At the r2SCAN meta-GGA level, Bi$_{2}$Sb (space group P-3m1, #164) shows a cell volume V (Z = 1) of 98.49 Å³. At the r2SCAN+D4 level, GaScCl$_{4}$ (space group P2/c, #13) shows a volume of the unit cell of 322.4 Å³ and a number of formula units Z of 2.